Computed values

According to r²SCAN, tetragonal Sr2Cu3O4Cl2 [I4/mmm] (T = 600 K) has a median mean free path of heat carriers of 6.3 nm, a median v_g of heat-carrying phonons of 2.8 km s⁻¹ and a median phonon scattering time for heat-carrying modes of 2.5 ps.

According to r²SCAN, trigonal NiIr2Ga3 [P-3m1] has a formation energy of -0.38 eV atom⁻¹.

At the r²SCAN+U level, monoclinic RbCrV2O7 [P2/c] (T = 600 K) shows a κ_L along a in a single 100 nm grain of 0.79 W/m-K, a b-axis lattice thermal conductivity of a single 100 nm grain of 2.2 W/m-K and a lattice thermal conductivity κ_L of an individual 100 nm crystallite along the c axis of 2.8 W/m-K.

According to r²SCAN+rVV10, trigonal SbI3(10-14) (terminated by I (out of SbI2) over half a layer of I, SbI (out of SbI2) and SbI2, from the bulk band edges) has a surface electron affinity of 3.96 eV.

According to r²SCAN, tetragonal Ag3AsS4 [I-42m] has an E_hull of 10 meV/atom, a cohesive energy of 3.05 eV atom⁻¹ and a ρ of 4.81 g cm⁻³.

At the PBE0 level, Ta_Hf-C_O in monoclinic HfO2 (remark: the host may rearrange around C_O–Ta_Hf(+5); C_O–Ta_Hf(+5) may not be converged) shows an ε(5+/4+) − E_v of 2.56 eV.

At the r²SCAN level, monoclinic YMnZn11 [C2/m] shows a bulk modulus of 92 GPa.

According to r²SCAN+rVV10, hexagonal Ca5Sb3(10-10) [P63/mcm] (terminated by CaSb over Ca) has a work function of 2.78 eV.

According to r²SCAN+rVV10, BaCuVTe3 [Cmcm] has a magnetic moment per atom of 0.34 μB per atom.

According to HSE06, Ge substituting for Bi (8-fold site) in RuBi2O6 [C2/m] (1 in 8) has a substitution energy E_sub of -1.66 eV.

According to r²SCAN, Yb(CH3ON)2(HCO2)3 [C2] has a m_e* (DOS) of 13 m0, an effective DOS N_c (T = 300 K) of 1.2e+21 cm^-3, an energy offset of the next same-spin conduction band of 4.10 eV, an absolute energy difference between the majority- and minority-spin conduction band edges of 4.13 eV, a hole effective mass of 7.3 m0 and a hole density-of-states effective mass of 4.8 m0.

According to r²SCAN, BaRh2Ga2 [I4/mmm] (no spin) has a ρ of 7.73 g cm⁻³, a cohesive energy of 4.42 eV atom⁻¹ and an electronic DOS g(E_F) of 0.29 per eV per atom.

According to the Boltzmann equation for a metal (on r²SCAN's electron-phonon coupling, with PBEsol's spin-orbit correction), hexagonal Sc3As2Te [P63/mmc] (spin-orbit: if heavy) has a ρ_ph(300 K) from r2SCAN with any SOC correction of 21.31 micro-ohm cm, a phonon-limited electrical resistivity at 300 K in the lowest-resistivity direction of 14.45 micro-ohm cm, a maximum-to-minimum directional resistivity ratio of 29.29, a r2SCAN electron mean free path at 300 K, including any spin-orbit correction of 13.5 nm, a r2SCAN Drude scattering time τ of electrons at 300 K, including any SOC correction of 27.3 fs and a r2SCAN resistivity of a square wire of width 8 nm at 300 K, including any spin-orbit correction of 29.0 micro-ohm cm.

At the r²SCAN+U level, triclinic Na2FeGeCl6 [P1] shows a computed bandgap of 3.04 eV.

At the r²SCAN+rVV10 level, bilayer LaI2 (remark: this method failed a lab check: normal stiffness) shows a normal stiffness of 38.7 GPa/nm.

According to r²SCAN+rVV10 shifted to the HSE06 gap, monoclinic C7H9AuCl2N [C2/m] has a computed absorption onset energy minus bandgap of 0.46 eV, a threshold energy for direct absorption of 10 per micrometer of 3.55 eV, an α at 589 nm (direct transitions only) of 0.00 per μm and a theoretical maximum power conversion efficiency of a 0.5 μm thick solar cell from direct absorption of 6.3 %.

According to r²SCAN, GaAsO3 [Pcca] has a m_e*[100] of 0.38 m0, an electron effective mass along c of 0.59 m0 and a b-axis electron effective mass of 0.80 m0.

At the r²SCAN+U, at the ground state's structure level, tetragonal SrAl2S4 [I422] shows an estimated energy separation from the Ce³⁺ 5d state to the conduction band minimum of 1.87 eV.

At the r²SCAN+rVV10 level, NiAl(110) on SiC(11−20) (4H structure) (remark: this method failed its lab check) shows an ideal work of separation of 2.41 J m⁻², a W_ad (capped at 2γ_metal) of 2.41 J m⁻² and an equilibrium contact angle of 78 °.

At the r²SCAN level, hexagonal Zr6AuTe2 [P-62m] shows a real part of the dielectric function at 633 nm of 0.27 and an ε″(633 nm) of 21.

At the r²SCAN level, monoclinic La2Ru2Si2B [C2/m] shows a free-carrier plasma frequency of 2.61 eV, a root-mean-square Fermi velocity of 3.36 ×10⁵ m/s, a resistivity–mean free path product (ρλ) of 26.0 ×10⁻¹⁶ Ω m², a minimum unscreened plasma frequency of 1.81 eV, a maximum plasma frequency of 3.20 eV and a best-axis ρλ of 18.0 ×10⁻¹⁶ Ω m².

At the HSE06 level, the point defect La_Ba in monoclinic Ba3NF3 [P21/m] (2e Wyckoff site, (x, y, z) = (0.08, 0.25, 0.37)) shows an ε(1+/0) − E_v of 2.26 eV and an E_c − ε(1+/0) of 0.01 eV.

At the r²SCAN level, cubic MgZr3N [Pm-3m] shows a Zr 4d contribution to N(E_F) in states per eV per Zr atom of 0.68 and a N 2p contribution to N(E_F) in states per eV per N atom of 0.058.

According to PET-OMat-S (machine-learned potential), Ta3Mo3Al2C4 [P-3m1] has a lowest optical-branch frequency at the BZ center (negative for an imaginary mode) of 50.25 cm⁻¹.

According to r²SCAN, tetragonal Sc4BSeS2 [I-4m2] has an absorptive part ε_2 of the interband dielectric function averaged from 800 to 2500 nm of 11.

According to r²SCAN+rVV10, Hf5Al3N(0001)/RuGa2(001) has a minimum distance across the interface d_min of 2.47 Å and an interface dipole Δ of 0.0551 eV.

According to r²SCAN, monoclinic Rb2Sr2IrO6 [C2/m] has a magnetic moment per atom of 0.00 μB per atom.

At the PBEsol level, GaAl3P2Sb2 [Cm] shows a formation energy of -0.28 eV atom⁻¹.

According to r²SCAN, orthorhombic YNiSi [Pnma] has a bulk modulus of 116 GPa.

At the r²SCAN level, RuPt15Si8 [F-43m] shows a ρ of 14.73 g cm⁻³, an E_compound − E_competing phases of -27 meV/atom, a cohesive energy of 6.14 eV atom⁻¹ and an electronic DOS g(E_F) of 0.22 per eV per atom.

According to r²SCAN, tetragonal CaScPt [P4/nmm] has a hyperbolic window width of 0.00 eV and an absorptive part ε_2 of the interband dielectric function averaged from 800 to 2500 nm of 23.

At the r²SCAN level, Gd2C3 [I-43d] shows a rigidity modulus of 71.1 GPa, a Young modulus of 177 GPa, a Poisson's ratio of 0.25, a ρ of 8.02 g cm⁻³, a bulk modulus of 117 GPa and a Ranganathan–Ostoja-Starzewski anisotropy index of 0.10. In experiments on Gd2C3 (I-43d), the density is 8.024 g/cm³ (X-ray).